DFT results

formula, symmetry, functional, remark, result
NiTiF6, No. 148, r2SCAN, the magnetic order is undecided, magnetic moment 2.0 μB/formula unit
GaV2O6, No. 8, r2SCAN+U, -, total magnetic moment 1.00 μB per formula unit
Dy2O3, Pbcn, r2SCAN, 4f moments left out, magnetic moment 0.00 μB/formula unit
Th3Co2Sn7, Cmmm, r2SCAN, -, total magnetic moment 0.00 μB per formula unit
MoFeCo2P2, No. 189, LDA, another spin order may be lower, total magnetic moment per formula unit 2.37 μB
TlS, C2, r2SCAN, -, total spin moment 0.00 μB per formula unit
Sc2Fe3Ir, No. 166, PBEsol+SOC, -, total magnetic moment 4.70 μB/formula unit
VCu3, No. 221, OFR2, another spin order may be lower, total magnetic moment 3.1 μB per formula unit